With hybrid DFT (HSE06), we obtain for Fe<sub>2</sub>Si (space group P-3m1) (remark: doubtful) a cell volume per atom of 11.8 Å³/atom.